[dielectric-dependent PBE0] a-Ti0.6Hf0.4O2/Ge (remark: a learned potential made the glass; this method failed its lab check): calculated Eg,ins = 4.914 eV
[dielectric-dependent PBE0] a-Si0.8In0.2O1.16N0.5/4H-SiC (remark: a learned potential made the glass): calculated Eg,ins = 5.258 eV
[dielectric-dependent PBE0] a-Pr0.6Zr0.4O1.03N0.44/4H-SiC (remark: a learned potential made the glass; 4f levels left out): calculated Eg,ins = 3.720 eV